Calculated properties

Q: What does DFT (PBE) give for Ir2AlGa (P4/mmm) (remark: doubtful: it includes the strain energy of another functional's geometry)?
A: The enthalpy of mixing ΔH_mix from the Pm3̄m end members IrGa and IrAl is 12.16 meV/atom.